Within rev-vdW-DF2, CdSn<sub>3</sub>O<sub>4</sub> (space group Cm) is found to have a conventional cell volume (Z = 2) of 264.3 Å³.
Within optB88-vdW, AlWSe<sub>4</sub> (space group Cmmm) is found to have a unit cell volume (12 atoms) of 273.1 Å³ and a volume per atom of 22.75 Å³.